Computed values

hybrid DFT (HSE06) gives the (001) surface of B2AsP (P-4m2) (ending in half a plane of As over B, from the bulk band edges) a surface electron affinity of 3.94 eV.
DFT (r2SCAN) predicts that Ni3Sn2As2 (R-3m) has a quadrupole coupling size (As) of 113 MHz and a highest NQR line (As) of 56.5 MHz.
r2SCAN+U predicts that Cu3TiO4 (P2/m) has an elastic constant (C11) of 144 GPa, an elastic constant (C12) of 67.2 GPa, an elastic constant (C13) of 120 GPa, an elastic constant (C22) of 273 GPa, an elastic constant (C23) of 125 GPa and an elastic constant (C33) of 447 GPa.
DFT (r2SCAN) predicts that Fe2TiGa (Fm-3m) has a formation energy of -0.19 eV/atom.